First-principles data

## tetragonal Co₂RuIr₉ in P4/mmm, #123
r²SCAN results
states at the Fermi level: 0.86 per eV per atom

## monoclinic RbAgAu₂S₂ in C2/m, #12
r2SCAN+rVV10 results
energy above hull: 5 meV/atom
cohesive energy: 3.45 eV/atom
density: 6.84 g/cm³
formation energy with spin-orbit coupling: -0.477 eV/atom

## I4/mcm W2B(101) on I-42m Cu2CdGeTe4(110)
r2SCAN+rVV10 results
remark: this method failed a lab check: work of separation
work of separation: 2.68 J/m²

## trigonal K₂PdC₂ in P-3m1, #164, mobile electrons
r2SCAN + spin-orbit coupling results
Seebeck coefficient at 300 K (doping 1e+18 per cm³): -495 μV/K
Seebeck coefficient at 300 K (doping 1e+19 per cm³): -300 μV/K
Seebeck coefficient at 300 K (doping 1e+20 per cm³): -126 μV/K
Seebeck coefficient at 300 K (doping 1e+21 per cm³): -34 μV/K

## HfNb2Co9 in R-3m
r²SCAN results
plasma frequency: 2.69 eV
rms Fermi velocity: 1.84 ×10⁵ m/s
resistivity times mean free path: 14.5 ×10⁻¹⁶ Ω m²
lowest plasma frequency: 2.50 eV
highest plasma frequency: 2.78 eV
resistivity times mean free path along best axis: 13.7 ×10⁻¹⁶ Ω m²

## hexagonal Ga₄Se₃S in P6₃mc, #186
r2SCAN+rVV10 results
bulk modulus: 33 GPa

## K2AgBi in Cmcm
r2SCAN + spin-orbit coupling results
remark: The undoped crystal's own electrons and holes change the coefficient by 10 μV/K or more up to 10¹⁸ per cm³ at 900 K, and the second set's often at heavier doping and lower temperature too. Those values hang on the gap, and on giving electrons and holes the same relaxation time. r2SCAN usually makes a gap too narrow. HSE06 gives these bands a gap of 1.12 eV
undoped Seebeck coefficient with scattering by density of states (600 K): -828 μV/K
undoped Seebeck coefficient with scattering by density of states (900 K): -542 μV/K

## β-InSe in P6₃/mmc, #194
r2SCAN + spin-orbit coupling results
remark: The undoped crystal's own electrons and holes change the coefficient by 10 μV/K or more up to 10¹⁸ per cm³ at 900 K, and the second set's often at heavier doping and lower temperature too. Those values hang on the gap, and on giving electrons and holes the same relaxation time. r2SCAN usually makes a gap too narrow. HSE06 gives these bands a gap of 1.18 eV
undoped conductivity over relaxation time (600 K): 0.00074 ×10¹⁸ per Ω m s
undoped conductivity over relaxation time (900 K): 0.021 ×10¹⁸ per Ω m s